Computed values

When H solute in Ta at 500 K is calculated with r²SCAN, the free energy of segregation to grain boundaries is -0.089 eV, the segregation energy at the deepest site is -0.123 eV and the volume added per dissolved atom is 2.726 Å³.

When Pd in Cu at 700 K is calculated with r²SCAN, the free energy of segregation to grain boundaries is -0.185 eV, the segregation energy at the deepest site is -0.374 eV and the volume added per dissolved atom is 4.03 Å³.

When Si solute in Cu at 650 K is calculated with r²SCAN, the free energy of segregation to grain boundaries is -0.412 eV, the segregation energy at the deepest site is -0.515 eV and the volume added per dissolved atom is 0.768 Å³.

When Te solute in Al at 600 K is calculated with r²SCAN, the free energy of segregation to grain boundaries is -1.05 eV, the segregation energy at the deepest site is -1.28 eV and the volume added per dissolved atom is 14.3 Å³.

When O solute in Al at 850 K is calculated with r²SCAN, the free energy of segregation to grain boundaries is -0.304 eV, the segregation energy at the deepest site is -0.207 eV and the volume added per dissolved atom is 9.611 Å³.